Formula & Functional & Remark & Volumetric mass density of the gate dielectric [g/cm³] & High-frequency dielectric constant of the insulator \\
\hline
a-Mg$_{0.6}$Hf$_{0.4}$O$_{1.4}$/InP insulator-semiconductor interface & r2SCAN & a learned potential made the glass; this method failed its lab check & 6.130 & 3.437 \\
a-LaPO$_{4}$/4H-SiC insulator-semiconductor interface & r2SCAN & a learned potential made the glass & 4.287 & 3.006 \\
a-Sc$_{0.6}$Mg$_{0.4}$O$_{1.11}$N$_{0.12}$/4H-SiC insulator-semiconductor interface & r2SCAN & a learned potential made the glass & 3.373 & 3.903 \\